- RbAuI4 (space group P21/c): hybrid DFT (HSE06) cell volume V (12 atoms) 543.4 Å³
- Ca5Pt2As (space group Cmcm, #63): DFT (r2SCAN) volume of the unit cell (Z = 4) 817.0 Å³, volume per atom 25.53 Å³
- Ba2H2Te (space group I4/mmm): DFT (r2SCAN) volume of the unit cell (Z = 2) 270.1 Å³, volume per atom 27.01 Å³
- Pb7S4Se3 (space group R3m, #160): PET-OMat-S (machine-learned potential) unit-cell volume (hexagonal axes) 1189 Å³, number of atoms in the cell 42
- MgTe (space group R-3m, #166): r2SCAN+D4 cell volume V (hexagonal axes, 12 atoms) 400.9 Å³, volume per atom 33.41 Å³
- Sr2ZrPt3Sb4 (space group P-4m2): hybrid DFT (HSE06) unit cell volume (Z = 1) 241.8 Å³, volume per atom 24.18 Å³
- HfSn3O8 (space group Pmmm, #47): DFT (PBEsol) unit cell volume 130.3 Å³, number of formula units Z 1, volume per atom 10.86 Å³
- LaCoHf2N4 (space group Cmcm, #63): DFT (r2SCAN) cell volume 402.9 Å³, number of atoms in the cell 32, volume per atom 12.59 Å³
- ordered Hg0.5Mg0.5Se0.5Te0.5 (space group R3m, #160): DFT (LDA) volume of the unit cell (hexagonal axes, 12 atoms) 356.6 Å³, volume per atom 29.72 Å³
- TlBa4S5 (space group I4/m, #87): DFT (r2SCAN) unit-cell volume (Z = 2) 637.6 Å³
- NaAg2PCl6 (space group R3, #146): rev-vdW-DF2 volume of the conventional unit cell (hexagonal axes, Z = 3) 846.5 Å³
- Rb2PdF3Br (space group Amm2, #38): SevenNet-0 (machine-learned potential) conventional cell volume (Z = 2) 342.9 Å³
- InAl2Sb3 (space group P63mc, #186): r2SCAN+rVV10 cell volume V (Z = 2) 370.8 Å³, volume per atom 30.90 Å³
- Ti2MoGe6 (space group C222, #21): SevenNet-0 (machine-learned potential) volume of the conventional unit cell 285.1 Å³, number of formula units Z 2, volume per atom 15.84 Å³
- Mg2Cd6S3Se5 (space group Cm, #8): DFT (LDA) cell volume V 810.9 Å³, number of formula units Z 2
- ThGa2 (space group I41/amd, #141): DFT (PBEsol) volume of the conventional unit cell (Z = 4) 258.7 Å³
- In5AlAs6 (space group P31m, #157): r2SCAN+D3(BJ) unit cell volume 324.4 Å³, number of formula units Z 1
- Mg3Sb2P4 (space group P-43m, #215): PET-OMAD-S (machine-learned potential) cell volume 225.3 Å³, number of formula units Z 1
- Ti4Ni15Sb (space group P4/mmm): DFT (r2SCAN) unit cell volume (20 atoms) 232.6 Å³
- Ca5MgGa2 (space group I4/mcm, #140): DFT (r2SCAN) unit-cell volume (Z = 4) 1015 Å³, volume per atom 31.72 Å³
- NaCuCdSe2 (space group P2/c, #13): DFT (r2SCAN) cell volume V 239.9 Å³, number of atoms in the cell 10
- Hf2TaZrS8 (space group P3m1, #156): r2SCAN+rVV10 unit cell volume 260.5 Å³, number of atoms in the cell 12
- Cd2Hg3STe4 (space group Cm, #8): PBEsol0+SOC volume of the conventional unit cell 632.8 Å³, number of formula units Z 2
- WSeTe (space group P-3m1, #164): r2SCAN+D3(BJ) unit cell volume (12 atoms) 274.9 Å³
- Ni2In2Sb (space group P-3m1, #164): hybrid DFT (HSE06) volume of the conventional unit cell 89.62 Å³, number of formula units Z 1
- Al(OH)2At·2H2O (space group C2/c, #15): r2SCAN+rVV10 conventional cell volume (48 atoms) 584.2 Å³
- MnCo5 (space group Amm2, #38): DFT (PBEsol) (remark: doubtful) cell volume 121.9 Å³, number of atoms in the cell 12
- Ta2V3Si (space group P63/mmc, #194): DFT (PBE) unit cell volume (12 atoms) 177.8 Å³
- ScB5N6 (space group P-6m2, #187): r2SCAN+D3(BJ) cell volume V (12 atoms) 122.5 Å³
- Ba2Ni2S (space group R-3m, #166): r2SCAN+rVV10 cell volume (hexagonal axes) 381.1 Å³, number of formula units Z 3
- ordered Sn2Se1.5S1.5 (space group P2/m, #10): r2SCAN+rVV10 cell volume 245.7 Å³, number of atoms in the cell 10
- brucite Mg(OH)2 (space group P-3m1, #164): rev-vdW-DF2 cell volume V 40.65 Å³, number of atoms in the cell 5